compound  theory  remark  film-normal component of the film material's bulk static dielectric tensor  optical dielectric constant of the film's bulk crystal along the film normal
P21 HfZrO4(001) on Fm-3m TiC(100)  r2SCAN+rVV10  this method missed its lab check  19.9  4.82
LaOBr (001) (P4/nmm) on top of WN (10-10) (P-6m2)  r2SCAN+rVV10  this method missed its lab check  11.1  4.27
MgO (100) (Fm-3m) on top of VN (100) (Fm-3m)  r2SCAN+rVV10  this method missed its lab check  9.38  3.01
AlN (10-10) (P63mc) on top of Ru (10-10) (P63/mmc)  r2SCAN+rVV10  this method missed its lab check  7.74  4.19
Pca21 ZrO2(110) on Fm-3m Pt(111)  r2SCAN+rVV10  this method missed its lab check  24.4  5.11